First-principles data

We ran PET-OMat-S (machine-learned potential) on cubic TiMo$_3$ [Pm$\bar{3}$n, No. 223] and found that its bulk modulus is 204 GPa.